Q: What does PET-OMAD-S (machine-learned potential) give for niobium molybdenum tungsten oxide (Nb2MoWO10) (P-4m2)?
A: The unit cell volume is 197.2 Å³ and the number of formula units Z is 1.

Task: estimate the r2SCAN meta-GGA result for AlMoPt2 intermetallic (Pmm2).
Answer: unit cell volume (Z = 1) 59.78 Å³

Task: estimate the AM05 result for tantalum niobium molybdenum phosphide (Ta2Nb2MoP5) (P-6m2).
Answer: unit cell volume (10 atoms) 151.2 Å³

Q: What does HSE06+D3(BJ) give for γ′-GaSe (R-3m)?
A: The unit cell volume (hexagonal axes) is 284.1 Å³, the number of atoms in the cell is 12 and the volume per atom is 23.67 Å³.